{"compound": "Ag", "system": "P = 5 GPa", "method": "DFT (LDA)", "density of states N(E) averaged over approximately EF ± 0.2 eV [states/eV per atom]": 0.257, "mean carrier speed at the Fermi energy [10⁵ m/s]": 14.37, "intraband plasma frequency ωp (isotropic average) [eV]": 9.361, "(ρλ)_avg over directions [10⁻¹⁶ Ω m²]": 8.153, "measured": "Ag (Fm-3m) at ambient pressure: plasma energy 9.02 eV (Drude fit to optical data)"}